| crystal | symmetry | method | result |
|---|---|---|---|
| LaY3Sb4 | Cmmm | r2SCAN+rVV10 | bare conduction-electron plasma energy Ep 1.84 eV; energy of the lowest-lying plasmon 14.61 eV; percentage of solar radiation absorbed by an opaque slab 60 %; VLT (10 nm film) 36 %; spectral width of the indefinite-permittivity range 0.00 eV; mean imaginary dielectric constant ε₂ due to interband transitions at wavelengths of 800 to 2500 nm 9.1 |
| NaPbCrCl6 | P-31c | r2SCAN+U+rVV10 | energy above hull (E_hull) 49 meV/atom; calculated density 3.61 g cm⁻³; DFT+SOC formation energy -1.478 eV atom⁻¹ |
| LaIrGaN | P4/nmm | HSE03 | theoretical band gap Eg 0.00 eV |
| Sr2ZnP2 | Cmc2_1 | hybrid DFT (HSE06) | theoretical band gap Eg 1.54 eV |